Calculated properties

Within MACE-MPA-0 (machine-learned potential), cubic PbZrO3 [Pm-3m] is found to have a volume of the conventional unit cell (Z = 1) of 74.46 Å³ and a volume per atom of 14.89 Å³.
F<sub>6</sub>LuRbYb [I4mm, no. 107] was studied in r²SCAN, where its volume of the conventional unit cell equals 279.9 Å³ and its number of atoms in the cell equals 18.
AgZn3Al [Cm] was studied in r²SCAN, where its volume of the conventional unit cell (10 atoms) equals 151.6 Å³.
Within r²SCAN, BaNiPb<sub>3</sub> [I4mm, no. 107] is found to have a volume of the conventional unit cell (10 atoms) of 282.0 Å³.
Within PET-OMAD-S (machine-learned potential), ordered WGe<sub>0.5</sub>Si<sub>1.5</sub> [Aem2, no. 39] is found to have a volume of the conventional unit cell (24 atoms) of 330.2 Å³.
Within MACE-MPA-0 (machine-learned potential), BaPPd<sub>2</sub>Sb [P4mm, no. 99] is found to have a volume of the conventional unit cell of 118.0 Å³ and a number of atoms in the cell of 5.
Within r²SCAN, AgLiO<sub>2</sub> [I4<sub>1</sub>22, no. 98] is found to have a volume of the conventional unit cell of 185.4 Å³ and a number of atoms in the cell of 16.
Within r²SCAN, Mo<sub>5</sub>NbPt<sub>2</sub> [P-4m2, no. 115] is found to have a volume of the conventional unit cell (8 atoms) of 126.2 Å³.
Within r2SCAN+rVV10, Bi<sub>8</sub>Ga<sub>15</sub>OsP<sub>8</sub> [C2, no. 5] is found to have a volume of the conventional unit cell of 1592 Å³, a number of formula units Z of 2 and a volume per atom of 24.88 Å³.
Within SCAN+rVV10, chromium tetraphosphide [Immm, no. 71] (remark: doubtful) is found to have a volume of the conventional unit cell (Z = 2) of 187.7 Å³.
GeInLu<sub>2</sub> [Amm2, no. 38] was studied in r²SCAN, where its volume of the conventional unit cell equals 189.0 Å³ and its number of atoms in the cell equals 8.
Within r²SCAN, AgIn<sub>8</sub>Mg<sub>5</sub> [I-4, no. 82] is found to have a volume of the conventional unit cell of 670.6 Å³, a number of formula units Z of 2 and a volume per atom of 23.95 Å³.
Within GGA-PBEsol, CdIn<sub>2</sub>Mg<sub>3</sub>Sn<sub>2</sub>Sr<sub>2</sub> [C2, no. 5] is found to have a volume of the conventional unit cell of 541.2 Å³ and a number of atoms in the cell of 20.
Mg5Pd6Pt [Immm] was studied in r²SCAN, where its volume of the conventional unit cell equals 371.3 Å³ and its number of atoms in the cell equals 24.
Within r²SCAN, AlLuZn [R-3m, no. 166] is found to have a volume of the conventional unit cell (hexagonal axes, Z = 18) of 994.7 Å³.
Within N12, AlMg<sub>2</sub>Zn<sub>2</sub> [P4/mbm, no. 127] is found to have a volume of the conventional unit cell of 178.1 Å³ and a number of formula units Z of 2.